Calculated properties

At the r²SCAN level, CaMgHgF6 (Imm2) shows a cell volume V (18 atoms) of 226.2 Å³.

At the r2SCAN+rVV10 level, indium arsenate (InAsO4) (P21/c) shows a unit-cell volume (12 atoms) of 128.0 Å³ and a volume per atom of 10.67 Å³.

At the r²SCAN level, InAgSe2 (P2/m) shows a volume of the conventional unit cell of 198.7 Å³ and a number of formula units Z of 2.

At the MACE-MPA-0 (machine-learned potential) level, Ag2HgSiTe4 (Pmn21) shows a unit cell volume of 525.1 Å³, a number of formula units Z of 2 and a volume per atom of 32.82 Å³.

At the MACE-MPA-0 (machine-learned potential) level, TaW3 (Ama2) shows a unit cell volume of 266.9 Å³, a number of formula units Z of 4 and a volume per atom of 16.68 Å³.

At the r2SCAN+rVV10 level, Y2Zr2O7 (Fd-3m) shows a unit cell volume (88 atoms) of 1147 Å³.

According to PBEsol, MgZn2Se3 (P3m1) has a volume of the unit cell of 141.6 Å³ and a number of formula units Z of 1.

At the r2SCAN+rVV10 level, TiW2 (Cmmm) shows a cell volume of 189.3 Å³ and a number of atoms in the cell of 12.

At the r²SCAN level, Sr3Zn2In3 (Cmcm) shows a conventional cell volume of 923.2 Å³, a number of atoms in the cell of 32 and a volume per atom of 28.85 Å³.

At the r²SCAN level, Cs3PrN2 (P-1) shows a unit cell volume of 2772 Å³ and a number of atoms in the cell of 48.

According to r²SCAN, BeZn3S2Se2 (Pm) has a unit cell volume (Z = 1) of 158.0 Å³.

According to PBEsol, manganese antimonide (MnSb) (Cmcm) has a cell volume V (8 atoms) of 150.4 Å³ and a volume per atom of 18.81 Å³.

According to PET-OMAD-S (machine-learned potential), aluminum nitride (AlN) (Fm-3m) has a unit cell volume of 66.29 Å³, a number of atoms in the cell of 8 and a volume per atom of 8.286 Å³.

According to r²SCAN, K3DyF6 (P-3m1) has a unit cell volume (10 atoms) of 171.2 Å³.

According to r²SCAN, Cs2AlH5 (P4/mmm) has a cell volume of 159.2 Å³ and a number of atoms in the cell of 8.

According to r²SCAN, K2LiAlCl6 (Fm-3m) has a unit-cell volume of 926.8 Å³ and a number of formula units Z of 4.

At the HSEsol level, zincblende magnesium sulfide shows a unit-cell volume (8 atoms) of 178.9 Å³ and a volume per atom of 22.36 Å³.

At the SOGGA level, IrB (P63/mmc) shows a conventional cell volume (4 atoms) of 41.01 Å³.

According to HSE12, LaPdPtGe2 (I-4m2) has a cell volume of 193.5 Å³ and a number of atoms in the cell of 10.

According to PET-OMAD-S (machine-learned potential), Pt2ZnCu5 (I4/mmm) has a unit cell volume (16 atoms) of 199.8 Å³ and a volume per atom of 12.49 Å³.

At the r²SCAN level, rubidium hexafluorogermanate (Rb2GeF6) (I-42m) shows a cell volume of 416.3 Å³ and a number of formula units Z of 2.

At the PBEsol level, Cs2AgInCl6 double perovskite (Fm-3m) shows a unit-cell volume (Z = 4) of 1119 Å³.

At the r²SCAN level, CrFe3Ru4 (P4/mmm) shows a volume of the unit cell of 104.7 Å³ and a number of atoms in the cell of 8.

At the PBEsol level, La2SnPbO2 (P4mm) shows a unit cell volume of 138.5 Å³ and a number of atoms in the cell of 6.

According to r2SCANh, Ba6SrPdSn8O24 (Amm2) has a conventional cell volume of 1114 Å³, a number of atoms in the cell of 80 and a volume per atom of 13.93 Å³.

According to HSE06, half-Heusler ZrPtSn has a cell volume (Z = 4) of 256.9 Å³.

At the SevenNet-l3i5 (machine-learned potential) level, WPd2NiGe2 (P-4m2) shows a unit cell volume of 89.98 Å³ and a number of formula units Z of 1.

At the PBE level, NbFeGe (Ima2) shows a volume of the conventional unit cell of 525.6 Å³ and a number of formula units Z of 12.

At the r2SCAN+rVV10 level, AgAl3 (Pm-3m) shows a cell volume V of 65.25 Å³, a number of atoms in the cell of 4 and a volume per atom of 16.31 Å³.

At the r²SCAN level, magnesium phosphide (Mg3P2) (C2/m) shows a unit cell volume (Z = 4) of 450.0 Å³.

At the r²SCAN level, CdAt2 (I-42d) shows a unit cell volume of 557.5 Å³ and a number of atoms in the cell of 12.

According to r²SCAN, Zr3C2N (P-3m1) has a unit-cell volume (6 atoms) of 76.55 Å³.